Calculated properties

Calculations on Mg3BeFe4P16O48 (P2) with r2SCAN+U yield a unit-cell volume of 854.6 Å³ and a number of formula units Z of 1. Calculations on Mg2Cd4Se5Te (Cm) with r²SCAN yield a unit cell volume of 698.4 Å³ and a number of atoms in the cell of 24. With r²SCAN, we obtain for monoclinic Ga$_{2}$Mn$_{2}$Ca (C2/m) a unit cell volume of 191.8 Å³ and a number of atoms in the cell of 10. Calculations on monoclinic Bi$_{3}$AuNi (P2$_{1}$/m) with PBEsol yield a volume of the unit cell of 240.5 Å³ and a number of formula units Z of 2. Calculations on tetragonal AlCu$_{4}$La$_{5}$ (P4/mmm) with PBEsol yield a cell volume V of 237.2 Å³ and a number of atoms in the cell of 10. Calculations on FeCo4Ni2 (Cm) with r²SCAN yield a cell volume (Z = 2) of 151.7 Å³. Calculations on tetragonal Nb$_{4}$N$_{5}$ (P$\bar{4}$m2) with r²SCAN yield a unit cell volume of 95.85 Å³ and a number of atoms in the cell of 9. With PBE, we obtain for SnSi3C4 (P3m1) a volume of the unit cell (8 atoms) of 95.22 Å³. Calculations on hexagonal Nb$_{3}$Ga$_{3}$N$_{8}$ (P$\bar{6}$) with SevenNet-l3i5 (machine-learned potential) yield a volume of the conventional unit cell (Z = 1) of 210.4 Å³. Calculations on tetragonal InSi$_{5}$ (P4/mmm) with PBEsol yield a volume of the conventional unit cell (Z = 1) of 98.58 Å³. Calculations on monoclinic Al$_{2}$Rb$_{2}$Se$_{3}$S (Pm) with PBEsol yield a conventional cell volume of 268.9 Å³ and a number of formula units Z of 1. Calculations on rhombohedral SnZn$_{3}$CdO$_{6}$ (R3m) with vdW-DF2 yield a unit cell volume (hexagonal axes, Z = 3) of 459.4 Å³. With HSE06+D3, we obtain for C6H4Br2S (P21/c) a cell volume (Z = 4) of 781.0 Å³ and a volume per atom of 15.02 Å³. With r²SCAN, we obtain for rhombohedral Al$_{9}$Pd$_{3}$Sm (R32) a cell volume V (hexagonal axes) of 1377 Å³ and a number of atoms in the cell of 78. Calculations on trigonal ZrBr (P$\bar{3}$m1) with PBE yield a unit-cell volume of 111.1 Å³ and a number of atoms in the cell of 4. With rVV10, we obtain for SnReS4 (P-6m2) a volume of the unit cell (6 atoms) of 124.6 Å³ and a volume per atom of 20.76 Å³.